Crystal, Symmetry, Theory, 5s orbital population per In atom (occupied states), Occupied In 5s band center relative to the Fermi level [eV], 5p orbital population per In atom (occupied states), Occupied In 5p band center relative to the Fermi level [eV]
In₃IrPtTi₃, P6̄, r2SCAN meta-GGA, 1.1, -6.33, 2.4, -3.45